Simulation summary

Compound  Space group  Theory  Reflectivity (450 nm) [%]  Reflectivity (550 nm) [%]  Reflectivity (633 nm) [%]  Reflectivity (650 nm) [%]
SrRh2Ga2  Fddd  DFT (r2SCAN)  50  51  54  54
Ca5PtGa2  I4/mcm  DFT (r2SCAN)  54  55  53  54